formula & symmetry & functional & result \\
\hline
Pd$_{6}$Ag$_{2}$B & No. 225 & optB86b-vdW & volume of the conventional unit cell 528.4 Å³; number of atoms in the cell 36 \\
La$_{2}$NiCoO$_{6}$ & No. 148 & HSE06 & volume of the conventional unit cell (hexagonal axes, 30 atoms) 340.2 Å³ \\